DFT results

Se3Te3 (R-3) by r2SCAN => conventional cell volume (hexagonal axes, Z = 6) 1207 Å³
MnO5Sr4 (C2/m) by r2SCAN+U => conventional cell volume 678.0 Å³, number of atoms in the cell 40
Be2HgSSe2 (Cmc21) by WC => conventional cell volume 459.7 Å³, number of formula units Z 4, volume per atom 19.15 Å³
MnNb2Te6 (C2/m) by r2SCAN => conventional cell volume (18 atoms) 501.3 Å³
VIrPb (F-43m) by LDA => conventional cell volume 223.4 Å³, number of formula units Z 4
Ag2InSc (Fm-3m) by PBE => conventional cell volume 314.7 Å³, number of atoms in the cell 16
C4Cd3Mg5 (P-43m) by MACE-MPA-0 (machine-learned potential) => conventional cell volume 179.6 Å³, number of formula units Z 1
Mg2CdTe3 (Cc) by HSE06 => conventional cell volume (Z = 4) 822.3 Å³
Br5Cd2ClFe (P3m1) by rVV10 => conventional cell volume 244.9 Å³, number of formula units Z 1
orthorhombic tridymite (silicon(IV) oxide) (C2221) by PET-MAD-S 1.6 (machine-learned potential) => conventional cell volume 355.7 Å³, number of atoms in the cell 24
As2CdZn2 (R-3m) by rVV10 => conventional cell volume (hexagonal axes, 15 atoms) 333.5 Å³
Bi2Rh (C2/m) by PET-MAD-S 1.6 (machine-learned potential) => conventional cell volume 148.9 Å³, number of formula units Z 2, volume per atom 24.81 Å³
BaO15Sr4Ta4 (P3m1) by SevenNet-l3i5 (machine-learned potential) => conventional cell volume 337.0 Å³, number of formula units Z 1, volume per atom 14.04 Å³
PbSn4 (I-4m2) by PBE => conventional cell volume 767.4 Å³, number of atoms in the cell 20
NaAsF6 (Pn-3) by r2SCAN+rVV10 => conventional cell volume (Z = 4) 447.0 Å³
C2PdRb2 (P-3m1) by LDA => conventional cell volume (Z = 1) 121.6 Å³
HoMg2Au4 (I4/mmm) by vdW-DF3-opt2 => conventional cell volume (14 atoms) 266.8 Å³
thortveitite-type YPS by PBE => conventional cell volume 293.6 Å³, number of atoms in the cell 22
As2GaIn2N (Imm2) by PBE => conventional cell volume (12 atoms) 269.0 Å³, volume per atom 22.41 Å³
CsLiSc2S4 (R-3m) by r2SCAN+rVV10 => conventional cell volume (hexagonal axes) 515.0 Å³, number of atoms in the cell 24, volume per atom 21.46 Å³
rocksalt yttrium(III) phosphide (Fm-3m) by PBE => conventional cell volume (8 atoms) 182.0 Å³
wurtz-stannite Cu2MgS4Si by BEEF-vdW => conventional cell volume (16 atoms) 310.7 Å³
InNa5O4 (P2/m) by PBEsol => conventional cell volume (Z = 1) 130.6 Å³, volume per atom 13.06 Å³
AuInTe2 (I-42m) by r2SCAN+rVV10 => conventional cell volume (16 atoms) 533.8 Å³